| crystal | theory | remark | valence offset (film less substrate) [eV] | conduction offset (film less substrate) [eV] |
|---|---|---|---|---|
| Fm-3m PbS(111)/P-3m1 MgCl2(0001) stack | r2SCAN+rVV10 with HSE06 band edges | - | 5.10 | -1.46 |
| Pm-3m BaZrO3(100)/P4_12_12 TeO2(101) stack | r2SCAN+rVV10 with HSE06 band edges | - | 0.02 | 0.58 |
| P-3m1 SnSe2(0001) on F-43m ZnSe(111)A | r2SCAN+rVV10 with HSE06 band edges | - | -0.886 | -1.96 |
| I4/mmm Sr2TiO4(001) on Pm-3m SrTiO3(100) | r2SCAN+rVV10 with HSE06 band edges | - | -0.526 | -0.327 |
| R-3m RbHoS2(10-14)/P-4m2 AlInP2(100) [zincblende (110)] stack | r2SCAN+rVV10 with HSE06 band edges | 4f levels left out | -0.774 | 0.194 |
| Cmcm SnSe(111)/F-43m ScPtSb(110) stack | r2SCAN+rVV10 with HSE06 band edges | - | -0.55 | -0.84 |
| Pna2_1 CdP2(100)/I4_1/a CaZnF4(001) stack | r2SCAN+rVV10 with HSE06 band edges | - | 5.94 | 0.23 |
| Ima2 Ca2Al2O5(010) on P42/mnm GeO2(100) | r2SCAN+rVV10 with HSE06 band edges | - | 1.64 | 3.18 |
| P4_12_12 MgAs4(100)/I-42d CuInS2(110) stack | r2SCAN+rVV10 with HSE06 band edges | - | 0.507 | 0.722 |
| Pn-3m Cu2O(110)/Fm-3m MgO(100) stack | r2SCAN+rVV10 with HSE06 band edges | - | 1.78 | -2.96 |
| Fddd Sc2S3(001)/Fm-3m Mg2Ge(110) stack | r2SCAN+rVV10 with HSE06 band edges | - | -1.58 | -0.0722 |
| F-43m ZnTe(100)/Fm-3m GeTe(100) stack, coincidence cell 2 | r2SCAN+rVV10 with HSE06 band edges | - | -0.534 | 1.22 |